DFT results

At the r2SCAN level, intermetallic YCu₆Ga₄ (P6̄m2) shows an E_above_hull of 47 meV atom⁻¹, a cohesive energy of 3.78 eV/atom, a density of states at the Fermi level of 0.31 per eV per atom, a bare Sommerfeld coefficient of 8.1 mJ/(mol K²) and a theoretical density of 7.73 g cm⁻³.
According to r2SCAN, intermetallic MgRh₂Al₁₀ (Cmcm) has an E_above_hull of 17 meV atom⁻¹, a cohesive energy of 4.15 eV/atom, a density of states at the Fermi level of 0.21 per eV per atom, a bare Sommerfeld coefficient of 6.2 mJ/(mol K²) and a theoretical density of 4.03 g cm⁻³.
At the r2SCAN level, intermetallic AgAl₂ (Pmmn) shows an E_above_hull of 16 meV atom⁻¹, a cohesive energy of 3.36 eV/atom, a density of states at the Fermi level of 0.29 per eV per atom, a bare Sommerfeld coefficient of 2.04 mJ/(mol K²) and a theoretical density of 5.51 g cm⁻³.
According to r2SCAN, intermetallic GaSn₂ (C2/m) has an E_above_hull of 214 meV atom⁻¹, a cohesive energy of 2.91 eV/atom, a density of states at the Fermi level of 0.49 per eV per atom, a bare Sommerfeld coefficient of 3.45 mJ/(mol K²), a theoretical density of 6.87 g cm⁻³ and a formation energy with SOC of 0.218 eV/atom.
At the r2SCAN level, intermetallic LaZn₂Ga (Amm2) shows an E_above_hull of 66 meV atom⁻¹, a cohesive energy of 2.91 eV/atom, a density of states at the Fermi level of 0.34 per eV per atom, a bare Sommerfeld coefficient of 3.16 mJ/(mol K²) and a theoretical density of 6.92 g cm⁻³.
At the r²SCAN+U level, barium iron oxide (BaFeO₃) (P6₃/mmc) shows an E_above_hull of 28 meV atom⁻¹, a density of states at the Fermi level of 0.08 per eV per atom, a bare Sommerfeld coefficient of 0.90 mJ/(mol K²) and a theoretical density of 6.13 g cm⁻³. In the lab, BaFeO3 (perovskite type) shows a density of 6.303 g/cm³ (X-ray cell volume).
According to r2SCAN, intermetallic Sc₂Fe₃Cu (P6₃/mmc) has an E_above_hull of 66 meV atom⁻¹, a cohesive energy of 4.44 eV/atom, a density of states at the Fermi level of 0.70 per eV per atom, a bare Sommerfeld coefficient of 9.90 mJ/(mol K²) and a theoretical density of 6.03 g cm⁻³.
At the r2SCAN level, intermetallic TaCoIr (C2/m) shows an E_above_hull of 0.0 meV atom⁻¹, a cohesive energy of 7.05 eV/atom, a density of states at the Fermi level of 0.45 per eV per atom, a bare Sommerfeld coefficient of 3.21 mJ/(mol K²), a theoretical density of 16.39 g cm⁻³ and a formation energy with SOC of -0.459 eV/atom.
At the r2SCAN level, intermetallic TaNbCo (Fmmm) shows an E_above_hull of 0.0 meV atom⁻¹, a cohesive energy of 6.51 eV/atom, a density of states at the Fermi level of 0.79 per eV per atom, a bare Sommerfeld coefficient of 5.58 mJ/(mol K²), a theoretical density of 12 g cm⁻³ and a formation energy with SOC of -0.145 eV/atom.
According to r2SCAN, intermetallic Mg₅Ni₆In (Cmmm) has an E_above_hull of 48 meV atom⁻¹, a cohesive energy of 3.36 eV/atom, a density of states at the Fermi level of 0.34 per eV per atom, a bare Sommerfeld coefficient of 9.7 mJ/(mol K²) and a theoretical density of 5.83 g cm⁻³.
According to r2SCAN, intermetallic BaZnIn₂Sn (Imm2) has an E_above_hull of 21 meV atom⁻¹, a cohesive energy of 2.78 eV/atom, a density of states at the Fermi level of 0.27 per eV per atom, a bare Sommerfeld coefficient of 3.15 mJ/(mol K²), a theoretical density of 6.59 g cm⁻³ and a formation energy with SOC of -0.472 eV/atom.
At the r2SCAN level, intermetallic CaLa₃Ir (P1̄) shows an E_above_hull of 32 meV atom⁻¹, a cohesive energy of 4.60 eV/atom, a density of states at the Fermi level of 1.00 per eV per atom, a bare Sommerfeld coefficient of 11.80 mJ/(mol K²), a theoretical density of 5.89 g cm⁻³ and a formation energy with SOC of -0.382 eV/atom.
At the r2SCAN level, intermetallic Ba₃Sn₁₃ (Amm2) shows an E_above_hull of 108 meV atom⁻¹, a cohesive energy of 3.31 eV/atom, a density of states at the Fermi level of 0.47 per eV per atom, a bare Sommerfeld coefficient of 17.9 mJ/(mol K²), a theoretical density of 6.37 g cm⁻³ and a formation energy with SOC of -0.284 eV/atom.
At the r2SCAN level, intermetallic Y₃RuCu₂ (P4/mmm) shows an E_above_hull of 6 meV atom⁻¹, a cohesive energy of 4.69 eV/atom, a density of states at the Fermi level of 0.57 per eV per atom, a bare Sommerfeld coefficient of 8.04 mJ/(mol K²) and a theoretical density of 6.71 g cm⁻³.
At the r2SCAN level, intermetallic TiPd₅Cu₂ (Pbam) shows an E_above_hull of 39 meV atom⁻¹, a cohesive energy of 4.48 eV/atom, a density of states at the Fermi level of 0.36 per eV per atom, a bare Sommerfeld coefficient of 6.80 mJ/(mol K²) and a theoretical density of 10.39 g cm⁻³.
At the r²SCAN+rVV10 level, mercury indium thorium bromide (HgIn₂ThBr₆) (P1) shows an E_above_hull of 49 meV atom⁻¹, a cohesive energy of 3.37 eV/atom, a density of states at the Fermi level of 0.02 per eV per atom, a bare Sommerfeld coefficient of 0.6 mJ/(mol K²), a theoretical density of 5.70 g cm⁻³ and a formation energy with SOC of -1.233 eV/atom.